With r2SCAN+U, we obtain for CuCoF6 (space group C2/c) a unit cell volume of 352.3 Å³, a number of formula units Z of 4 and a volume per atom of 11.01 Å³.